Computed values

formula & space group & functional & magnitude of the Ir spin magnetic moment with spin-orbit coupling, excluding 4f moments [μ_B] & net spin magnetic moment with spin-orbit coupling, excluding 4f moments [μB per formula unit] \\
\hline
IrDyF$_{7}$ & P2$_{1}$ & DFT (r2SCAN) & 0.29 & 0.57 \\